{"formula": "CrF₅Mg", "sg": "Immm", "xc": "HSE", "theoretical smallest valence-to-conduction band separation at the same k-point [eV]": 5.64}